Computed values

r2SCAN predicts that LiGaSn2 (space group I41/amd) has a mass density of 5.17 g/cm^3, a crystal binding energy relative to isolated atoms of 2.88 eV/atom and a DOS at EF of 0.025 per eV per atom.